Simulation summary

SevenNet-0 (machine-learned potential) predicts that Pb3Cd3STe5 (Pmmm) has a unit cell volume (12 atoms) of 369.4 Å³.
r²SCAN+D4 gives BiSbTeSe2 (R-3m) a unit cell volume (hexagonal axes, 30 atoms) of 908.4 Å³.